Simulation summary

BaSr2AlO4F [I4/mcm, No. 140] by r2SCAN → DOS effective mass md* of the conduction band 1.9 m0, effective density of states in the conduction band at 300 K 6.4e+19 per cm³, energy difference between the first and second conduction bands 0.45 eV, hole effective mass mp* 2.1 m0, density of states effective mass of holes 4.1 m0, effective DOS Nv (T = 300 K) 2.1e+20 per cm³